Simulation summary

crystal	space group	functional	result
orthorhombic Zr₅Ir₅Bi₃Sb₂	Imm2	r2SCAN+D4	volume of the unit cell 649.5 Å³; number of atoms in the cell 30; volume per atom 21.65 Å³
cubic Cs₄CaGe₃Br₁₂	Im3̄m	r2SCAN+rVV10	cell volume V (40 atoms) 1364 Å³